DFT results

Ti4Ru5Al (P4/mmm)
functional: PET-OMat-S (machine-learned potential)
volume of the conventional unit cell (Z = 1): 144.2 Å³
volume per atom: 14.42 Å³

trigonal NiPt2O6 (P-31m, no. 162)
functional: r2SCAN meta-GGA
volume of the conventional unit cell (9 atoms): 94.86 Å³

cubic Mg2HfO4 (Fd-3m, no. 227)
functional: DFT (PBEsol)
volume of the conventional unit cell (56 atoms): 633.9 Å³
volume per atom: 11.32 Å³

Ba2AuP3 (P21/c)
functional: r2SCAN+rVV10
volume of the conventional unit cell: 613.2 Å³
number of atoms in the cell: 24

cubic AlTi7N8 (Fm-3m, no. 225)
functional: r2SCAN meta-GGA
volume of the conventional unit cell: 598.4 Å³
number of formula units Z: 4

orthorhombic PtSi2 (Pnnm, no. 58)
functional: r2SCAN meta-GGA
volume of the conventional unit cell (Z = 2): 95.93 Å³

monoclinic RbLaW2O8 (C2/m, no. 12)
functional: r2SCAN meta-GGA
volume of the conventional unit cell: 706.1 Å³
number of atoms in the cell: 48

Ag
functional: revPBE
volume of the conventional unit cell: 73.65 Å³
number of atoms in the cell: 4

VMn2 (I4/mmm)
functional: WC
volume of the conventional unit cell (6 atoms): 67.51 Å³

tetragonal MgAg2SiTe4 (I-42m, no. 121)
functional: HSE06 hybrid DFT
volume of the conventional unit cell: 501.4 Å³
number of formula units Z: 2

trigonal ScAl2N3 (P3m1, no. 156)
functional: DFT (PBE)
volume of the conventional unit cell: 71.57 Å³
number of atoms in the cell: 6

tetragonal LuAg16Al8B7S32 (I-4, no. 82)
functional: B3LYP
volume of the conventional unit cell: 2582 Å³
number of formula units Z: 2

tetragonal Pb2HfZrO6 (P4/mmm, no. 123)
functional: SevenNet-0 (machine-learned potential)
volume of the conventional unit cell: 146.3 Å³
number of formula units Z: 1

tetragonal SrC2 (I4/mmm, no. 139)
functional: HSE06 hybrid DFT
volume of the conventional unit cell: 114.8 Å³
number of atoms in the cell: 6

hexagonal HgP2 (P63/mmc, no. 194)
functional: HSE06+D3
volume of the conventional unit cell: 135.8 Å³
number of formula units Z: 2

monoclinic PbSn5Se6 (C2/m, no. 12)
functional: TM
volume of the conventional unit cell (Z = 2): 644.2 Å³

tetragonal In2PAs (P4/mmm, no. 123)
functional: PET-OMAD-S (machine-learned potential)
volume of the conventional unit cell: 85.93 Å³
number of formula units Z: 1

rhombohedral BiSbSeBr (R-3m, no. 166)
functional: r2SCAN+rVV10
volume of the conventional unit cell (hexagonal axes): 779.8 Å³
number of atoms in the cell: 24

WSiO4 (Pnc2)
functional: DFT (PBE)
volume of the conventional unit cell (12 atoms): 114.5 Å³

tetragonal LaCuOS (P4/nmm, no. 129)
functional: MS2
volume of the conventional unit cell (Z = 2): 132.6 Å³
volume per atom: 16.57 Å³

trigonal In2Al2AsBi3 (P3m1, no. 156)
functional: PBEsol+SOC
volume of the conventional unit cell: 259.9 Å³
number of formula units Z: 1
volume per atom: 32.49 Å³

YRu2GaC (Cmcm)
functional: r2SCAN meta-GGA
volume of the conventional unit cell (Z = 4): 312.8 Å³

rhombohedral Mg3S2Se (R3m, no. 160)
functional: DFT (PBEsol)
volume of the conventional unit cell (hexagonal axes): 426.8 Å³
number of atoms in the cell: 18

CaHfF6 (Fm-3m)
functional: DFT (PBEsol)
volume of the conventional unit cell: 608.1 Å³
number of atoms in the cell: 32